DFT results

We ran r²SCANh on LuO(OH) (P21/m) and found that its volume is 10.3 Å³/atom.

When RuGeO4(010) (Cmmm, no. 65) (film 9.5 angstroms in thickness) is calculated with SevenNet-l3i5 (machine-learned potential), the surface energy is 1.19 J/m2.

When Heusler ScCu2In is calculated with r2SCAN, the bulk modulus is 109 GPa.

When InF3 (Imma, no. 74) is calculated with r²SCAN, of the electrons alone, at long wavelengths, the refractive index is 1.457 and the birefringence is 0.007. Experiment gives InF3 (R-3c) a refractive index of 1.453 (at 589 nm, only one index listed).